First-principles data

rock-salt NaCl (Fm-3m) by PBE+D3(BJ) -> unit cell volume (Z = 4) 175.2 Å³, volume per atom 21.90 Å³
Ba$_{2}$Fe$_{3}$O$_{8}$Y (P4/mmm) by r²SCAN -> unit cell volume 180.5 Å³, number of formula units Z 1
Ag$_{3}$C$_{16}$Cl$_{6}$Cs$_{3}$ (Pm) by r2SCAN+rVV10 -> unit cell volume (28 atoms) 503.7 Å³
GaAlN2 (P4/nmm) by PET-MAD-S 1.6 (machine-learned potential) -> unit cell volume 70.51 Å³, number of formula units Z 2